Calculated properties

Formula & Symmetry & Functional & Remark & Magnetic moment per atom [μ_B/atom] \\
\hline
BaTmCuS3 & Pnma & r2SCAN meta-GGA & 4f moments left out & 0.0 \\